Crystal & Symmetry & System & Method & Remark & Result \\
\hline
Zn$_{2}$Sn$_{2}$AsP$_{3}$ & C2, No. 5 & Sb substituting for Sn & r2SCAN with HSE06 band edges & - & emission width at 300 K (hole capture at charge 0) 0.28 eV \\
potassium lead cerium bromide K$_{2}$PbCeBr$_{8}$ & P2/m, No. 10 & - & r2SCAN+rVV10 & - & mean Bader charge (K) 0.85 e; mean Bader charge (Pb) 1.24 e; mean Bader charge (Ce) 2.06 e; mean Bader charge (Br) -0.62 e \\
amorphous silicon aluminum oxynitride (Si$_{0.58}$Al$_{0.42}$O$_{0.632}$N$_{0.772}$) & - & - & r2SCAN+rVV10 & a learned potential made the glass & Cahill-Pohl minimum thermal conductivity at 300 K 1.5 W/(m K); Cahill-Pohl minimum thermal conductivity at high temperature 2.0 W/(m K); longitudinal speed of sound 8.69 km/s; transverse speed of sound 4.95 km/s \\
Pb$_{3}$Sn$_{3}$S$_{4}$Se$_{2}$ & P3m1, No. 156 & - & DFT-HSE06 & - & mean electron effective mass 0.21 electron masses \\
yttrium zinc germanide Y$_{4}$ZnGe$_{3}$ & Pmm2, No. 25 & - & DFT-r2SCAN & - & nearest neighbours (Zn–Ge) 2.58 Å; nearest neighbours (Ge–Ge) 2.70 Å; nearest neighbours (Y–Ge) 2.96 Å \\
MnPt2Sn4 & R-3m & - & r2SCAN+SOC & - & magnetic anisotropy constant -0.097 MJ/m³; magnetic anisotropy energy -0.092 meV per magnetic atom \\
NaBi$_{6}$O$_{4}$(AsO$_{4}$)$_{4}$ & P$\bar{1}$, No. 2 & - & DFT-r2SCAN & - & magnetisation 0.026 T; spin polarisation at Fermi level -63 % \\
Ti3TaO8 & P1 & - & DFT-HSE06 & - & calculated least direct gap 1.50 eV; calculated band gap with spin-orbit coupling 1.48 eV \\
CsTi$_{2}$W$_{5}$Si$_{14}$N$_{28}$ & Pm, No. 6 & (010) face, slab: large & DFT-r2SCAN & - & adsorption energy of H2O by r2SCAN -0.69 eV \\
cesium silver bromide CsAgBr$_{2}$ & P4/nmm, No. 129 & - & PBEsol+D3(BJ) & - & formation energy -1.4 eV per atom \\
Ti$_{5}$V intermetallic & Amm2, No. 38 & - & DFT-r2SCAN & - & shear modulus 37.7 GPa; Young's modulus 101 GPa; Poisson ratio 0.34; density 4.72 g/cm³; hydrostatic bulk modulus 106 GPa; universal anisotropy index 0.54 \\
Pt$_{5}$LiAg$_{2}$ intermetallic & I4/mmm, No. 139 & - & PET-MAD-S 1.6 (machine-learned potential) & - & lowest optical phonon at the zone centre (negative if imaginary) 62.82 cm⁻¹ \\